Crystal & Space group & System & Method & Result \\
\hline
BaSrSi$_{2}$O$_{6}$ & P2$_{1}$ & - & DFT-r2SCAN & density ρ 4.14 g/cm³; E$_{hull}$ (compound itself excluded from the hull) 30 meV/atom; E$_{coh}$ 6.25 eV atom⁻¹ \\
BN & P-6m2 & sheet, 4 layers & rev-vdW-DF2 & cleavage energy E$_{cl}$ 0.39 J m-2 \\